First-principles data

[r²SCAN+SOC] La₂PdAl₆(10-10) surface (P-3m1, No. 164), 21.0 Å film: WF = 3.03 eV
[PBEsol] Li₉BiSb₂ (Immm, No. 71), +0.75% biaxial strain in the (001) plane: volume = 17.7 Å³/atom
[the study of adsorption in HSE06+D4 (starting from r²SCAN's structures)] Mg2Zn (P-3), (0001) surface: Cl* adsorption energy ΔE_ads (hybrid DFT, HSE06+D4) = -1.74 eV
[r²SCAN+rVV10] Tl₂TcI₄Br₂ (C2/m, No. 12): band gap pressure coefficient = -54.1 meV/GPa, calculated band gap volume deformation potential = 1.10 eV, calculated dE_g^dir/d ln V = 1.08 eV, log-log slope of magnetic moment versus volume = 0.24, K = 20.4 GPa
[r²SCAN] CaSiP2 (C2/c): hull distance = 24 meV atom⁻¹, cohesive energy per atom = 4.18 eV per atom, density = 2.53 g cm⁻³
[r²SCAN] Ta₃AlC₂ MAX phase, nitrogen at an interstitial site (Nᵢ): binding energy of a single interstitial N atom = 1.35 eV, effective volume of one added nitrogen atom = 3.4 Å³, ΔM_tot of the cell on adding one N atom = 0.00 μ_B
[r²SCAN+U+rVV10] Tl₅MnBr₈ (C2, No. 5): electron occupation of the 6s subshell per thallium atom = 1.9, occupied Tl 6s band center relative to the valence band maximum = -3.70 eV, electron occupation of the 6p subshell per thallium atom = 0.9, electron occupation of the 3d subshell per manganese atom = 5.2, occupied Mn 3d band center relative to the valence band maximum = -3.47 eV, electron occupation of the 4p subshell per bromine atom = 5.4
[r²SCAN+rVV10] C7H4O2SZn (C2/c): hull distance = 228 meV atom⁻¹, cohesive energy per atom = 5.25 eV per atom, density = 2.07 g cm⁻³
[r²SCAN shifted to the HSE06 gap+SOC] Rb₃NbPo₄ (I-43m, No. 217): α_direct at λ = 589 nm = 19 per μm, limiting efficiency of a 0.5-micrometre-thick solar cell based on the direct absorption spectrum = 31.0 %
[r²SCAN+D3(BJ)] In₆GaPAs₆ (R3m, No. 160), neutral gallium antisite on the arsenic site (GaAs) (site 1 of 6), 42-atom cell, from the pure elements (remark: doubtful: it includes the strain energy of another functional's geometry): E_f = 2.14 eV
[r²SCAN] TiTaFe2Ir2Al2 (P-4m2): electron occupation of the 5d subshell per iridium atom = 8.0, normalized first moment of the occupied Ir 5d projected density of states about EF = -3.89 eV, electron occupation of the 3p subshell per aluminum atom = 2.5, normalized first moment of the occupied Al 3p projected density of states about EF = -3.99 eV
[r²SCAN+rVV10] KCu₂TaSe₄ (Ama2, No. 40): magnitude of e²qQ/h at the Ta site = 499 MHz, highest NQR transition frequency for Ta = 107 MHz
[r²SCAN] Zr₂AgAu (P4mm, No. 99): mean imaginary dielectric constant ε₂ due to interband transitions at wavelengths of 800 to 2500 nm = 19
[r²SCAN+U+rVV10] RbCo₂SnCl₈ (R-3, No. 148): enthalpy of formation = -1.21 eV per atom
[r²SCAN] Sc₄Ga₃Al (Pmm2, No. 25): plasma energy = 3.15 eV, vF,rms = 3.37 ×10⁵ m/s, ρ0 × λ = 17.9 ×10⁻¹⁶ Ω m², ωp,min = 2.43 eV, maximum Drude plasma frequency = 3.47 eV, figure of merit ρλ along the optimal transport axis = 14.3 ×10⁻¹⁶ Ω m²
[r²SCAN+SOC] Ga₂TaSbO₈ (Cmmm, No. 65), electrons as charge carriers: maximum PF/τ at room temperature = 8.1 ×10¹⁰ W/(m K² s), maximum PF/τ at 600 K = 25 ×10¹⁰ W/(m K² s), maximum PF/τ at 900 K = 42 ×10¹⁰ W/(m K² s)
[r²SCAN] ZnIn2O4 (Pnma), at 600 K: median speed of the phonons responsible for heat conduction along the easiest heat-flow direction = 2.0 km/s, median lifetime of the phonons responsible for heat conduction along the easiest heat-flow direction = 3.6 ps
[HSE06] LaCoGeN(100) surface (P4/nmm, No. 129), 7.6 Å film: calculated bandgap energy = 0.00 eV
[r²SCAN] YFeGe₂ (Pnma, No. 62): D(EF) = 0.33 per eV per atom
[r²SCAN+rVV10] RbTl₅Br₆ (C2/m, No. 12): G = 6.7 GPa, Young's modulus E = 18.1 GPa, Poisson's ratio σ = 0.36, density = 6.00 g cm⁻³, K = 20.9 GPa, universal anisotropy index A^U = 11
[r²SCAN] HfSbN(0001) surface (R-3m, No. 166): surface energy = 0.04 J m⁻²
[r²SCAN+rVV10] TaAsO₄ (C2/m, No. 12): magnitude of e²qQ/h at the As site = 216 MHz, highest NQR transition frequency for As = 110 MHz
[PBEsol] La2Ni9Si (Cmmm), Gd substituting for La, 1 in 6: substitutional energy = -0.33 eV
[HSE06] Ca₃CuNi₂(PO₄)₄ (C2/c, No. 15): max abs(m) in Ni atomic spheres = 1.70 μ_B, max abs(m) in Cu atomic spheres = 0.76 μ_B